Computed values

Calculations on tetragonal AlInAs$_{2}$(001) [zincblende (100)] on top of cubic Si(100) with r2SCAN+rVV10 with HSE06 band edges yield a hole barrier from AlInAs$_{2}$ into Si of -0.555 eV and an electron barrier from Si into AlInAs$_{2}$ of -0.273 eV.
Calculations on Im-3 IrP3(110) on Fm-3m Li2S(110) with r2SCAN+rVV10 with HSE06 band edges yield a hole barrier from IrP$_{3}$ into Li$_{2}$S of 3.11 eV and an electron barrier from Li$_{2}$S into IrP$_{3}$ of -0.52 eV.
With r2SCAN+rVV10 with HSE06 band edges, we obtain for tetragonal Ba$_{2}$SnO$_{4}$(001) on top of half-Heusler NbFeSb(110), fit 2 a hole barrier from Ba$_{2}$SnO$_{4}$ into NbFeSb of -3.62 eV and an electron barrier from NbFeSb into Ba$_{2}$SnO$_{4}$ of -0.454 eV.
With r2SCAN+rVV10 with HSE06 band edges, we obtain for cubic Y$_{2}$O$_{3}$(110) on top of monoclinic ZrS$_{3}$(001) a hole barrier from Y$_{2}$O$_{3}$ into ZrS$_{3}$ of 0.58 eV and an electron barrier from ZrS$_{3}$ into Y$_{2}$O$_{3}$ of 4.29 eV.
With r2SCAN+rVV10 with HSE06 band edges, we obtain for Ca4Bi2O(001) (I4/mmm) covered by barium nickelate (11-20) (P6_3/mmc) a hole barrier from BaNiO$_{3}$ into Ca$_{4}$Bi$_{2}$O of -3.01 eV and an electron barrier from Ca$_{4}$Bi$_{2}$O into BaNiO$_{3}$ of -0.73 eV.
With r2SCAN+rVV10 with HSE06 band edges, we obtain for zinc-blende ZnTe(111)B on top of rhombohedral Sb$_{2}$Te$_{3}$(0001) a hole barrier from ZnTe into Sb$_{2}$Te$_{3}$ of 0.445 eV and an electron barrier from Sb$_{2}$Te$_{3}$ into ZnTe of 2.27 eV.
Calculations on F-43m SiGe(110) on Pmc21 ScAlN2(110) [wurtzite (10-10)] with r2SCAN+rVV10 with HSE06 band edges yield a hole barrier from SiGe into ScAlN$_{2}$ of 2.21 eV and an electron barrier from ScAlN$_{2}$ into SiGe of -0.99 eV.
With r2SCAN+rVV10 with HSE06 band edges, we obtain for orthorhombic GeS(001) on top of cubic Gd$_{3}$Ga$_{5}$O$_{12}$(110) (remark: 4f levels left out) a hole barrier from GeS into Gd$_{3}$Ga$_{5}$O$_{12}$ of 3.33 eV and an electron barrier from Gd$_{3}$Ga$_{5}$O$_{12}$ into GeS of -0.18 eV.
Calculations on Fd-3m Ca2Nb2O7(110) on F-43m ZnS(110) with r2SCAN+rVV10 with HSE06 band edges yield a hole barrier from Ca$_{2}$Nb$_{2}$O$_{7}$ into ZnS of -0.34 eV and an electron barrier from ZnS into Ca$_{2}$Nb$_{2}$O$_{7}$ of -0.82 eV.
Calculations on cubic KCl(100) on top of cubic MgSe$_{2}$(100) with r2SCAN+rVV10 with HSE06 band edges yield a hole barrier from KCl into MgSe$_{2}$ of -2.40 eV and an electron barrier from MgSe$_{2}$ into KCl of 1.53 eV.
Calculations on I41/a BaWO4(001) on Fdd2 Au2O3(110) with r2SCAN+rVV10 with HSE06 band edges yield a hole barrier from BaWO$_{4}$ into Au$_{2}$O$_{3}$ of -1.41 eV and an electron barrier from Au$_{2}$O$_{3}$ into BaWO$_{4}$ of 2.30 eV.
Calculations on monoclinic V$_{2}$O$_{5}$(001) on top of rhombohedral GeSb$_{2}$Te$_{4}$(0001) with r2SCAN+rVV10 with HSE06 band edges yield a hole barrier from V$_{2}$O$_{5}$ into GeSb$_{2}$Te$_{4}$ of -2.68 eV.
With r2SCAN+rVV10 with HSE06 band edges, we obtain for tetragonal Cs$_{2}$HgO$_{2}$(110) on top of X$_{1}$-La$_{2}$SiO$_{5}$(10$\bar{1}$) a hole barrier from Cs$_{2}$HgO$_{2}$ into La$_{2}$SiO$_{5}$ of 0.965 eV and an electron barrier from La$_{2}$SiO$_{5}$ into Cs$_{2}$HgO$_{2}$ of -1.87 eV.
With r2SCAN+rVV10 with HSE06 band edges, we obtain for orthorhombic PbZrO$_{3}$(001) on top of cubic ScNiSb(100) a hole barrier from PbZrO$_{3}$ into ScNiSb of -3.25 eV and an electron barrier from ScNiSb into PbZrO$_{3}$ of -0.0771 eV.
With r2SCAN+rVV10 with HSE06 band edges, we obtain for orthorhombic AlGaN$_{2}$(100) [wurtzite (11-20)] on top of α-BiNbO$_{4}$(010) a hole barrier from AlGaN$_{2}$ into BiNbO$_{4}$ of 1.46 eV and an electron barrier from BiNbO$_{4}$ into AlGaN$_{2}$ of 1.71 eV.
Calculations on cubic InAs(110) on top of tetragonal InGaAs$_{2}$(100) [zincblende (110)] with r2SCAN+rVV10 with HSE06 band edges (remark: not checked against measurements) yield a hole barrier from InAs into InGaAs$_{2}$ of -0.06 eV and an electron barrier from InGaAs$_{2}$ into InAs of -0.33 eV.
Calculations on F-43m ZnSe(110) on I-42d ZnGeP2(101) with r2SCAN+rVV10 with HSE06 band edges yield a hole barrier from ZnSe into ZnGeP$_{2}$ of -0.45 eV and an electron barrier from ZnGeP$_{2}$ into ZnSe of 0.03 eV.
Calculations on Pmc21 AlGaN2(110) [wurtzite (10-10)] on P42/mnm MnF2(100), fit 2 with r2SCAN+rVV10 with HSE06 band edges yield a hole barrier from AlGaN$_{2}$ into MnF$_{2}$ of -0.339 eV and an electron barrier from MnF$_{2}$ into AlGaN$_{2}$ of -0.768 eV.
With HSE06, we obtain for tetragonal ZnGeAs$_{2}$(100) on top of tetragonal InGaAs$_{2}$(001) [zincblende (100)], fit 3 (remark: not checked against measurements) a hole barrier from ZnGeAs$_{2}$ into InGaAs$_{2}$ of 0.04 eV and an electron barrier from InGaAs$_{2}$ into ZnGeAs$_{2}$ of 0.50 eV.
With r2SCAN+rVV10 with HSE06 band edges, we obtain for HfO$_{2}$(010) [Pbca] on top of pyroxene-type BiGaO$_{3}$(001) a hole barrier from HfO$_{2}$ into BiGaO$_{3}$ of -2.16 eV and an electron barrier from BiGaO$_{3}$ into HfO$_{2}$ of 0.91 eV.
Calculations on α-BaCu$_{2}$S$_{2}$(100) on top of orthorhombic BaTiO$_{3}$(100) with r2SCAN+rVV10 with HSE06 band edges yield a hole barrier from BaCu$_{2}$S$_{2}$ into BaTiO$_{3}$ of 2.91 eV and an electron barrier from BaTiO$_{3}$ into BaCu$_{2}$S$_{2}$ of 1.43 eV.
Calculations on tetragonal AlGaAs$_{2}$(100) [zincblende (110)] on top of cubic SiGe(110) with r2SCAN+rVV10 with HSE06 band edges (remark: not checked against measurements) yield a hole barrier from AlGaAs$_{2}$ into SiGe of -0.66 eV and an electron barrier from SiGe into AlGaAs$_{2}$ of 0.08 eV.
With r2SCAN+rVV10 with dielectric-dependent hybrid r2SCAN band edges, we obtain for cubic CdSe(110) on top of zinc-blende AlSb(110) a hole barrier from CdSe into AlSb of -1.31 eV.
With r2SCAN+rVV10 with HSE06 band edges, we obtain for cubic BeS(100) on top of cubic PbSe(100) a hole barrier from BeS into PbSe of -0.99 eV.